Computed values

DFT (r2SCAN) gives Ca23ZrW7PoO48 (P-1, #2) an energy of formation of -3.00 eV/atom.

r²SCAN+rVV10 predicts that Rb2Pb2USe6 (C2/m, #12) has an energy of formation of -1.09 eV/atom.

r²SCAN+rVV10 predicts that Ca2LaN2 (P-3m1) has an energy of formation of -1.17 eV/atom.

DFT (r2SCAN) predicts that LiO2 (P63/mmc) has an energy of formation of -0.99 eV/atom.

DFT (r2SCAN) predicts that HfMn2Ag3 (P4/mmm, #123) has an energy of formation of 0.07 eV/atom.

r²SCAN+rVV10 predicts that TlSeS2 (P1, #1) has an energy of formation of -0.11 eV/atom.

r²SCAN+rVV10 predicts that Ba3Sc2S6 (I4/mmm, #139) has an energy of formation of -2.36 eV/atom.

DFT (r2SCAN) gives potassium metaborate (KBO2) (R-3c, #167) an energy of formation of -2.47 eV/atom. As measured, it has a formation enthalpy of -982 kJ/mol (trigonal).